Simulation summary

compound, symmetry, system, theory, EPC constant λ
Y2SCl2, R-3m, -, linear response in PBEsol, 0.54
rhombohedral CaYAs2, "R-3m, rhombohedral", spin-orbit: if heavy, linear response in r2SCAN, 0.31
Li5RhN4, P4/m, -, linear response in PBEsol, 0.62
rhombohedral LaRhGa4Ge2, "R-3m, rhombohedral", spin-orbit: if heavy, linear response in r2SCAN, 0.51
tetragonal Nb2Ge, "I4/mcm, tetragonal", -, linear response in r2SCAN, 0.72